CdHgTe2 (space group P-4m2) (4 + 4 superlattice) was studied in DFT (PBEsol) (remark: doubtful), where its phonon thermal conductivity along the c-axis at 300 K equals 1.438 W/(m·K).

rhombohedral CdZn4SeTe4 (space group R3m, #160) was studied in DFT (PBEsol) (remark: doubtful), where its phonon thermal conductivity along the c-axis at 300 K equals 3.377 W/(m·K).

Within DFT (PBEsol), InGaAs2 (space group P3m1) (remark: doubtful) is found to have a phonon thermal conductivity along the c-axis at 300 K of 10.27 W/(m·K). Experiment gives In0.5Ga0.5As (alloy, F-43m) a thermal conductivity of 0.05 W/(cm K) (polycrystal, lattice part, minimum of the alloy series).